Within r²SCAN, tetragonal FeMnSe2 (P-4m2) (remark: other calculations of this phase find no net moment) is found to have a net moment per formula unit of 3.99 μB. Within r²SCAN, tetragonal CFKO2 (I4_1cd) is found to have a magnetic moment of 0.00 μB/formula unit. Ce2Li3Ag (R-3m) was studied in GGA-PBEsol (remark: another spin order may be lower), where its magnetic moment per formula unit equals 2.18 μB. monoclinic Ni2Tb2Th (C2/m) was studied in r²SCAN (remark: 4f moments left out), where its magnetic moment equals 0.00 μB per formula unit.